Calculated properties

Within HSE06+BSE, a (010) film of TlF (about 9 Å thick, with In for the outermost Tl) is found to have a binding energy of the lowest direct exciton of 0.928 eV and an energy of the lowest bright exciton of 2.114 eV.

rock-salt SrO (+3% biaxial strain in the (110) plane, other dimensions held) was studied in HSE06+BSE, where its binding energy of the lowest direct exciton equals 0.418 eV, its energy of the lowest bright exciton equals 4.422 eV and its refractive index at 589 nm with excitons equals 2.076. Measurements on unstrained SrO (Fm-3m) find a refractive index of 1.87 (average index).

Within HSE06+BSE, AlPO2S2 (P1, #1) is found to have a binding energy of the lowest direct exciton of 1.391 eV and a refractive index at 589 nm with excitons of 1.976.

A sheet of SnPtS2Se2 (Cm) (2 layers) was studied in HSE06+BSE, where its binding energy of the lowest direct exciton equals 0.405 eV and its energy of the lowest bright exciton equals 1.672 eV.

the barium calcium titanium oxide BaCaTi2O6 (R3, #146) was studied in G0W0+BSE, where its binding energy of the lowest direct exciton equals 1.175 eV, its energy of the lowest bright exciton equals 4.498 eV and its refractive index at 589 nm with excitons equals 2.188.

the zinc titanium fluoride ZnTiF6 (Fm-3m, #225) (at 8 GPa) was studied in G0W0+BSE, where its binding energy of the lowest direct exciton equals 2.379 eV, its energy of the lowest bright exciton equals 6.630 eV and its refractive index at 589 nm with excitons equals 1.536.

Within HSE06+BSE, alpha-quartz SiO2 (P3221, #154) (+0.5% uniaxial strain along [0001]) is found to have a binding energy of the lowest direct exciton of 1.152 eV and a refractive index at 589 nm with excitons of 1.600. Experimentally, unstrained SiO2 (quartz, P3121) has a refractive index of 1.544 (at 589 nm, birefringent). Experimentally, unstrained SiO2 (α-quartz, P3121) has an exciton binding energy of 0.6 eV (single crystal, approximate, absorption edge minus first exciton peak).

Within HSE06+BSE, the rubidium ytterbium selenide RbYbSe2 (R-3m, #166) (on the lattice of RbEuSe2) is found to have a binding energy of the lowest direct exciton of 0.496 eV, an energy of the lowest bright exciton of 3.162 eV and a refractive index at 589 nm with excitons of 2.561.

rock-salt NaCl (Fm-3m, #225) (+0.8% biaxial strain in the (110) plane) was studied in G0W0+BSE, where its binding energy of the lowest direct exciton equals 0.855 eV, its energy of the lowest bright exciton equals 7.176 eV and its refractive index at 589 nm with excitons equals 1.664. When unstrained NaCl (Fm-3m) is measured, the exciton binding energy is 0.9 eV. When unstrained NaCl (halite, Fm-3m) is measured, the refractive index is 1.49 (at 10600 nm).

Within G0W0+BSE, SrCaTi2SnO8 (Cm, #8) is found to have a binding energy of the lowest direct exciton of 1.115 eV, an energy of the lowest bright exciton of 4.359 eV and a refractive index at 589 nm with excitons of 2.066.

Within HSE06+BSE, a (11-20)-oriented CuSiAsS surface (R3m, #160) (3.8 Å film) is found to have a binding energy of the lowest direct exciton of 0.722 eV and an energy of the lowest bright exciton of 1.289 eV.

C7H9N (C2/c, #15) (at 1.5 GPa) was studied in HSE06+BSE, where its binding energy of the lowest direct exciton equals 2.357 eV, its energy of the lowest bright exciton equals 3.780 eV and its refractive index at 589 nm with excitons equals 1.881.

Within HSE06+BSE, the gallium vanadium oxide Ga3VO7 (R3m, #160) (+1% biaxial strain in the (11-20) plane) is found to have a binding energy of the lowest direct exciton of 1.627 eV, an energy of the lowest bright exciton of 3.766 eV and a refractive index at 589 nm with excitons of 2.056.

TeS3O8 (C2, #5) was studied in HSE06+BSE, where its binding energy of the lowest direct exciton equals 2.887 eV and its energy of the lowest bright exciton equals 2.914 eV.

Within HSE06+BSE, the lanthanum lutetium vanadium oxide LaLuV2O8 (I-4m2, #119) (remark: doubtful) is found to have a binding energy of the lowest direct exciton of 1.125 eV, an energy of the lowest bright exciton of 3.883 eV and a refractive index at 589 nm with excitons of 2.150.

Within HSE06+BSE, wolframite-type ScTaO4 (P2/c, #13) is found to have a binding energy of the lowest direct exciton of 0.690 eV, an energy of the lowest bright exciton of 5.217 eV and a refractive index at 589 nm with excitons of 2.277.

β-CuCNS (R3m) (+1.6% uniaxial strain along [11-20], other dimensions held) was studied in HSE06+BSE, where its binding energy of the lowest direct exciton equals 0.425 eV, its energy of the lowest bright exciton equals 3.227 eV and its refractive index at 589 nm with excitons equals 2.315.

Within HSE06+BSE, TeO2H2 (P4/mmm, #123) (on the lattice of TeO2F2) is found to have a binding energy of the lowest direct exciton of 0.916 eV and an energy of the lowest bright exciton of 2.465 eV.

CdI2-type SiS2 (at 4.5 GPa) was studied in HSE06+BSE, where its binding energy of the lowest direct exciton equals 0.222 eV and its refractive index at 589 nm with excitons equals 2.932.

the indium gallium vanadium oxide In3GaV4O16 (C2, #5) was studied in HSE06+BSE, where its binding energy of the lowest direct exciton equals 0.413 eV, its energy of the lowest bright exciton equals 2.710 eV and its refractive index at 589 nm with excitons equals 2.650.

Within HSE06+BSE, SeO2 (Pmc21, #26) (+3% uniaxial strain along [010], other dimensions held) is found to have a binding energy of the lowest direct exciton of 1.352 eV, an energy of the lowest bright exciton of 4.187 eV and a refractive index at 589 nm with excitons of 2.097. In experiments on unstrained SeO2 (P42/mbc), the refractive index is 1.76 (at 589 nm).

A sheet of PtNiS4 (P2/m) (1 layer) was studied in HSE06+BSE, where its binding energy of the lowest direct exciton equals 0.476 eV.

HfSiO4 (Cmmm) was studied in G0W0+BSE, where its binding energy of the lowest direct exciton equals 0.493 eV and its refractive index at 589 nm with excitons equals 1.951.

Within HSE06+BSE, COS (R3m, #160) (-1% biaxial strain in the (10-10) plane) is found to have a binding energy of the lowest direct exciton of 4.113 eV and an energy of the lowest bright exciton of 4.914 eV.